SrCu₂O₂ (space group I4₁/amd, tetragonal); PBEsol; incompressibility: 84 GPa
SrPdSn2Si (space group I4mm); PBEsol; incompressibility: 74 GPa
CaCu (space group Cmcm, orthorhombic); r²SCAN; incompressibility: 40 GPa
ZrSnBr₈ (space group P2, monoclinic); MACE-MPA-0+D3(BJ) (machine-learned potential); incompressibility: 9 GPa
CuPt₄ (space group I4/m, tetragonal); PBEsol; incompressibility: 264 GPa
Zn13Al16 (space group I-43m); r²SCAN; incompressibility: 81 GPa
SrCa2Se3 (space group P-3m1); r2SCAN+rVV10; incompressibility: 51 GPa
Ta₄WMoPt₂ (space group Amm2, orthorhombic); PET-OMAD-S (machine-learned potential); incompressibility: 238 GPa